First-principles data

Compound	Symmetry	Theory	Result	measured
orthorhombic YbPdGa2	Cmcm	DFT-r2SCAN	distance to the convex hull 0.0 meV/atom; atomisation energy per atom 3.72 eV atom⁻¹; density of states at the Fermi energy 0.91 per eV per atom; bare Sommerfeld coefficient 8.60 mJ/(mol K²); density ρ 9.49 g/cm³; formation energy per atom including spin-orbit coupling -0.778 eV atom⁻¹	-
cubic MgCuAgAl	F-43m	DFT-r2SCAN	distance to the convex hull 84 meV/atom; atomisation energy per atom 3.16 eV atom⁻¹; density of states at the Fermi energy 0.20 per eV per atom; bare Sommerfeld coefficient 1.88 mJ/(mol K²); density ρ 6.01 g/cm³	-
tetragonal Fe4Ir5Zn	P4/mmm	DFT-r2SCAN	distance to the convex hull 11 meV/atom; atomisation energy per atom 5.78 eV atom⁻¹; density of states at the Fermi energy 0.25 per eV per atom; bare Sommerfeld coefficient 5.9 mJ/(mol K²); density ρ 15.49 g/cm³; formation energy per atom including spin-orbit coupling -0.193 eV atom⁻¹	-
Ca2AuBi	P4/mmm	r2SCAN+rVV10	distance to the convex hull 113 meV/atom; atomisation energy per atom 3.55 eV atom⁻¹; density of states at the Fermi energy 0.27 per eV per atom; bare Sommerfeld coefficient 2.56 mJ/(mol K²); density ρ 7.58 g/cm³; formation energy per atom including spin-orbit coupling -0.833 eV atom⁻¹	-
tetragonal VCu2	I4/mmm	DFT-r2SCAN	distance to the convex hull 58 meV/atom; atomisation energy per atom 4.10 eV atom⁻¹; density of states at the Fermi energy 0.63 per eV per atom; bare Sommerfeld coefficient 4.44 mJ/(mol K²); density ρ 8.03 g/cm³	-
tetragonal Zr4PdSi	P4/mcc	DFT-r2SCAN	distance to the convex hull 32 meV/atom; atomisation energy per atom 5.88 eV atom⁻¹; density of states at the Fermi energy 0.64 per eV per atom; bare Sommerfeld coefficient 9.06 mJ/(mol K²); density ρ 6.97 g/cm³	-
tetragonal USnTe	P4/nmm	r2SCAN+rVV10	distance to the convex hull 0.0 meV/atom; atomisation energy per atom 4.74 eV atom⁻¹; density of states at the Fermi energy 0.94 per eV per atom; bare Sommerfeld coefficient 6.66 mJ/(mol K²); density ρ 9.47 g/cm³; formation energy per atom including spin-orbit coupling -0.739 eV atom⁻¹	density = 9.7 g/cm³ (tetragonal, calculated from X-ray cell)
La2Au7Al12	P-3	DFT-r2SCAN	distance to the convex hull 61 meV/atom; atomisation energy per atom 4.15 eV atom⁻¹; density of states at the Fermi energy 0.33 per eV per atom; bare Sommerfeld coefficient 16.4 mJ/(mol K²); density ρ 8.33 g/cm³; formation energy per atom including spin-orbit coupling -0.618 eV atom⁻¹	-
triclinic Bi2Pd3RhO8	P-1	DFT-r2SCAN	distance to the convex hull 0.0 meV/atom; atomisation energy per atom 4.17 eV atom⁻¹; density of states at the Fermi energy 0.26 per eV per atom; bare Sommerfeld coefficient 8.7 mJ/(mol K²); density ρ 9.06 g/cm³; formation energy per atom including spin-orbit coupling -0.893 eV atom⁻¹	-
orthorhombic Ca4SbAsN	Cmcm	r2SCAN+rVV10	distance to the convex hull 101 meV/atom; atomisation energy per atom 4.01 eV atom⁻¹; density of states at the Fermi energy 0.42 per eV per atom; bare Sommerfeld coefficient 7.00 mJ/(mol K²); density ρ 3.60 g/cm³; formation energy per atom including spin-orbit coupling -1.222 eV atom⁻¹	-
orthorhombic Mg2Sn3	Imma	DFT-r2SCAN	distance to the convex hull 150 meV/atom; atomisation energy per atom 2.65 eV atom⁻¹; density of states at the Fermi energy 0.39 per eV per atom; bare Sommerfeld coefficient 4.65 mJ/(mol K²); density ρ 5.28 g/cm³; formation energy per atom including spin-orbit coupling -0.004 eV atom⁻¹	-
rhombohedral ordered Na0.5Li2.5Sn2	R3m	DFT-r2SCAN	distance to the convex hull 98 meV/atom; atomisation energy per atom 2.47 eV atom⁻¹; density of states at the Fermi energy 0.23 per eV per atom; bare Sommerfeld coefficient 2.75 mJ/(mol K²); density ρ 3.97 g/cm³; formation energy per atom including spin-orbit coupling -0.271 eV atom⁻¹	-